At the r2SCAN level, AgNaF₂ (P2₁/m, monoclinic) shows a minimum first-shell distance around Ag of 2.343 Å and a longest center-to-vertex distance in the Ag coordination polyhedron of 2.881 Å.